Computed values

| compound | space group | theory | result |
|---|---|---|---|
| InxAl1−xAs (x = 0.25)/InxAl1−xAs (x = 0.4375) heterojunction grown on InP(001) | - | HSE06 with spin–orbit coupling | electron barrier from the first layer into the second -0.197 eV; hole barrier from the first layer into the second -0.029 eV; theoretical first layer's gap 1.753 eV; theoretical second layer's gap 1.528 eV |
| TlTaS4 | C2/c | r2SCAN+rVV10 | energy above hull 66 meV/atom; cohesive energy 4.57 eV/atom; density 5.62 g/cm³; formation energy with spin-orbit coupling -0.707 eV/atom |